DFT results

| Compound | Symmetry | Theory | Result |
|---|---|---|---|
| In3SbS2 | Pmn21 | r²SCAN+rVV10 | CIELAB lightness L* 72; CIELAB a* -1; yellowness (b*) 1; CIELAB chroma C* 1 |
| Ga$_9$As$_8$N | P1, No. 1 | HSE06 | calculated electronic band gap E$_g$ with SOC included 0.62 eV; volumetric mass density 5.38 g/cm³; decomposition energy (negative if stable) 89 meV atom⁻¹ |